First-principles data

With EAM (force field), we obtain for NiZr [P21/m] (remark: doubtful: it relaxed to a cell whose proportions differ from the given one's by over 8%) a unit-cell volume (Z = 2) of 63.36 Å³ and a volume per atom of 15.84 Å³.

Calculations on Sr3N2 [C2/m] with PET-OMat-S (machine-learned potential) yield a unit cell volume (30 atoms) of 671.8 Å³.

With r²SCAN, we obtain for Sr4ZnAu [P4/mmm] a cell volume of 229.2 Å³ and a number of formula units Z of 1.

Calculations on In8Ga6AlMoF32 [P1] with r²SCAN yield a unit cell volume of 706.1 Å³ and a number of formula units Z of 1.

With PET-OMat-S (machine-learned potential), we obtain for Nb2TiMo2 [I4/mmm] a volume of the unit cell of 169.1 Å³, a number of formula units Z of 2 and a volume per atom of 16.91 Å³.

With MS-B86bl, we obtain for ordered Mg0.5Cd0.5Se0.5Te0.5 [R3m] a unit cell volume (hexagonal axes) of 376.6 Å³ and a number of atoms in the cell of 12.

With r2SCAN+rVV10, we obtain for RbMgAs [P-6m2] a unit cell volume (3 atoms) of 95.04 Å³.

With r²SCAN, we obtain for HfNiGa [P-62m] a volume of the conventional unit cell (Z = 3) of 135.7 Å³ and a volume per atom of 15.08 Å³.

Calculations on CsRb2BaBi4O12 [P4/mmm] with r2SCAN+rVV10 yield a unit cell volume (Z = 1) of 309.0 Å³ and a volume per atom of 15.45 Å³.

With PBE0, we obtain for RbCdZrF7 [Cmcm] a cell volume V of 655.6 Å³, a number of formula units Z of 4 and a volume per atom of 16.39 Å³.

Calculations on In6AsP2Sb3 [P31m] with PET-OMAD-S (machine-learned potential) yield a unit cell volume (12 atoms) of 363.4 Å³.

Calculations on LaScO2Se [Cmcm] with SevenNet-0 (machine-learned potential) yield a volume of the unit cell (Z = 4) of 367.4 Å³.

Calculations on Ti2NiCd5 [I4/mmm] with HSE yield a unit-cell volume (Z = 2) of 290.1 Å³.

Calculations on TaPt2 [Immm] with r²SCAN yield a volume of the conventional unit cell of 94.74 Å³ and a number of atoms in the cell of 6.

With PET-OMAD-S (machine-learned potential), we obtain for ScAu2 [I4/mmm] a volume of the unit cell of 106.8 Å³ and a number of formula units Z of 2.

With r²SCAN, we obtain for SrLaMgAg [F-43m] a volume of the conventional unit cell of 494.4 Å³ and a number of formula units Z of 4.

With BEEF-vdW, we obtain for Ni2AuGa [Fm-3m] a unit cell volume of 219.4 Å³ and a number of atoms in the cell of 16.

Calculations on TiMo [Cmmm] with AM05 yield a cell volume (Z = 2) of 62.03 Å³ and a volume per atom of 15.51 Å³.

With GGA-PBEsol, we obtain for Pd5Zn [P4/mmm] a cell volume (6 atoms) of 85.60 Å³.

With GGA-PBEsol, we obtain for SnGeSSe [R3m] a unit-cell volume (hexagonal axes, 12 atoms) of 272.1 Å³.

Calculations on β-RuP4 [P-1] with DFT-LDA yield a unit cell volume (15 atoms) of 226.4 Å³ and a volume per atom of 15.09 Å³.

With PET-OMat-S+D3(BJ) (machine-learned potential), we obtain for CO2 [Pa-3] a conventional cell volume (Z = 4) of 183.6 Å³ and a volume per atom of 15.30 Å³.

With rev-vdW-DF2, we obtain for Li2Ba2YN3 [P3m1] a unit cell volume (8 atoms) of 144.7 Å³ and a volume per atom of 18.09 Å³.

Calculations on Au2CuSn [R3m] with HSE03 yield a cell volume (hexagonal axes) of 230.3 Å³ and a number of atoms in the cell of 12.